At the r2SCAN+U level, Ca2Mo3O8 (P-1) shows an electron effective mass at 5° from the b axis of 8.5 m0 and an effective mass m_n* for electrons 23° away from the a axis of 40 m0.
At the r²SCAN level, AlS (aluminum monosulfide) (P63/mmc, No. 194) shows a heat of formation of -1.0 eV/atom.
According to r²SCAN, CeCoSi (P4/nmm, No. 129) has a Drude plasma energy ħΩ_p of 2.99 eV, a r.m.s. Fermi speed of 2.71 ×10⁵ m/s, a bulk resistivity × electron mean free path of 17.2 ×10⁻¹⁶ Ω m², a min. plasma freq. of 2.28 eV, a Drude plasma energy (maximum over directions) of 3.29 eV and a ρλ along the most favorable axis of 14.2 ×10⁻¹⁶ Ω m².
At the r²SCAN level, SrPd2Si2 (I4/mmm) shows an unscreened free-electron (Drude) plasma energy of 5.40 eV, a minimum principal-axis bare plasma energy ħω_p,min of 5.30 eV, an energy of the lowest plasmon mode of 14.33 eV, a LSPR quality factor −ε′/ε″ (λ = 633 nm) of 1.0, an opaque-surface solar absorptance α_sol of 36 % and a daylight transmittance of a 10 nm film of 51 %.
At the r2SCAN+U level, AgNiCo3O8 (C2/m) shows a distance to the convex hull of 108 meV per atom and a ρ of 5.26 g/cm³.
According to PBEsol, GaNb8 (I4/mmm, No. 139) has a volume per atom of 17 Å3/atom.
According to PBEsol, a (0001) film of Ga2PAs (about 13 Å thick, with Al for the outermost Ga) has an avg. NN distance r_NN of 2.394 Å, a thickness excluding van der Waals radii of 10.71 Å and a nearest-neighbour separation between a substitutional atom and the host film of 2.366 Å.
At the HSE06 level, BeCdHgS3 (Imm2, No. 44) shows a calculated E_gap of 1.9 eV.
At the HSE06 level, Ag2S8TiY2Zr (C2/m, No. 12) shows a calculated minimum direct energy gap of 1.136 eV.
At the r²SCAN level, HfIr2Yb (P4/mmm, No. 123) shows a Drude plasma energy ħΩ_p of 4.07 eV, a r.m.s. Fermi speed of 3.05 ×10⁵ m/s, a bulk resistivity × electron mean free path of 16.1 ×10⁻¹⁶ Ω m², a min. plasma freq. of 3.58 eV, a Drude plasma energy (maximum over directions) of 4.91 eV and a ρλ along the most favorable axis of 11.5 ×10⁻¹⁶ Ω m².
According to PBEsol, Ca3N6W2 (I4/mmm, No. 139) (-2.4% biaxial strain in the (001) plane) has a lowest zone-centre optic mode frequency (negative when imaginary) of 73.56 cm-1.
At the r2SCAN+rVV10 and r2SCAN level, AsBa2MgSb (Cmc21, No. 36) shows a longitudinal piezoelectric e constant maximised over direction of 0.73 C/m², a maximum longitudinal piezoelectric strain coefficient of 42.0 pC/N, a largest shear piezoelectric strain coefficient of 56.8 pC/N, a hydrostatic d coefficient magnitude of 10.4 pC/N, a max. longitudinal piezo voltage constant g of 229 mV m/N and a maximum thickness-mode electromechanical coupling coefficient k_t² of 9.2 %.